We ran DD-RSH-CAM with spin-orbit coupling on hexagonal RbAs4O6I [#191] and found that its calculated lowest direct band-to-band transition energy minus band gap in DD-RSH-CAM is 0.60 eV.

When hexagonal AlTcI3Cl4 [#186] is calculated with r2SCAN+rVV10, the max. atomic moment is 1.98 μ_B and the spontaneous magnetization is 0.00 T.

When tetragonal strontium orthoplumbate [#139] is calculated with a calculation of effective masses (r2SCAN on HSE06's structure, without spin-orbit coupling), the ⟨mh*⟩ is 0.97 m_0, the electron DOS mass is 0.42 m_0, the lightest principal electron mass is 0.43 m_0, the effective electron mass mn* in the direction of largest mass is 0.43 m_0, the energy of the next band above the CBM at the same k-point, relative to the CBM is 2.77 eV and the density of states effective mass of holes mdh is 2.64 m_0.

We ran PBE on cubic Cs2LaInF6 [#225] and found that its volumetric mass density is 4.20 g cm⁻³, its signed distance to the hull of all other phases (positive above) is 73 meV per atom and its cohesion energy is 4.53 eV per atom.